Computed values

Ti4CoIrAl4 [P-1]
functional: LDA
remark: doubtful: it includes the strain energy of another functional's geometry
formation energy referenced to the C2/m phases of Ti₂CoAl₂ and Ti₂IrAl₂: 8.113 meV per atom